Calculated properties

## ZnGeBr2F2 (C2)
r2SCAN+rVV10 results
net spin moment: 0.00 μB per atom

## potassium titanium oxide (K2Ti6O13) (C2/m, #12)
r2SCAN meta-GGA results
net spin moment: 0.00 μB per atom

## uranium iron boride (UFe3B2) (P6/mmm, #191)
DFT (PBE) results
net spin moment: 0.00 μB per atom

## rubidium thallium sulfide (Rb2Tl8S5) (I422, #97)
DFT (PBEsol) results
net spin moment: 0.00 μB per atom

## magnesium iron bromide (Mg2FeBr6) (Fm-3m, #225)
WC results
net spin moment: 0.45 μB per atom

## rubidium lead bromide (RbPb2Br5) (I4/mcm, #140)
DFT (PBE) results
net spin moment: 0.00 μB per atom

## cerium titanium germanide (CeTiGe) (P4/nmm, #129)
DFT (PBE) results
net spin moment: 0.23 μB per atom

## WReOsB (Cmc21)
r2SCAN meta-GGA results
net spin moment: 0.00 μB per atom

## cesium silver lutetium bromide (Cs2AgLuBr6) (Fm-3m, #225)
r2SCAN+rVV10 results
net spin moment: 0.00 μB per atom

## CsAlF4 (C2/c)
r2SCAN meta-GGA results
net spin moment: 0.00 μB per atom

## silver mercury vanadium oxide (AgHgVO4) (Cmcm, #63)
r2SCAN meta-GGA results
net spin moment: 0.00 μB per atom

## LiScGe2O6 (C2/c)
r2SCAN meta-GGA results
net spin moment: 0.00 μB per atom

## RbC8I (Imm2)
rev-vdW-DF2 results
net spin moment: 0.00 μB per atom

## MgSiF6 (R-3, #148)
r2SCAN0 results
net spin moment: 0.00 μB per atom

## Hg2SeCl2 (I-4m2, #119)
r2SCAN meta-GGA results
net spin moment: 0.00 μB per atom

## W8B6C5 (R-3m, #166)
r2SCAN meta-GGA results
net spin moment: 0.00 μB per atom

## cesium nickel palladium fluoride (CsNiPdF5) (Imma, #74)
r2SCAN+rVV10 results
net spin moment: 0.00 μB per atom

## NaCu2As2 (I4/mmm)
r2SCAN+rVV10 results
net spin moment: 0.00 μB per atom

## barium zinc sulfide (Ba2ZnS3) (Cmc21, #36)
r2SCAN meta-GGA results
net spin moment: 0.00 μB per atom

## NaSi2N3 (Cmc21, #36)
r2SCAN+rVV10 results
net spin moment: 0.00 μB per atom

## silver antimonide (Ag3Sb) (Fm-3m, #225)
r2SCAN meta-GGA results
net spin moment: 0.00 μB per atom

## potassium silver cadmium arsenide (K2AgCd3As3) (P4/nmm, #129)
r2SCAN meta-GGA results
net spin moment: 0.00 μB per atom

## nickel bismuth arsenide (Ni5Bi2As4) (P-3m1, #164)
r2SCAN meta-GGA results
net spin moment: 0.00 μB per atom

## niobium vanadium iodide (NbVI6) (P-31m, #162)
r2SCAN+rVV10 results
remark: the magnetic order is undecided
net spin moment: 0.00 μB per atom